At the HSE06 with r2SCAN's spin-orbit shift level, MgCl2 on BiOI shows a computed band gap of BiOI of 2.01 eV and a computed band gap of MgCl2 of 7.44 eV.
According to HSE06 with r2SCAN's spin-orbit shift, BiClTe on GeS has a computed band gap of GeS of 2.38 eV and a computed band gap of BiClTe of 1.54 eV.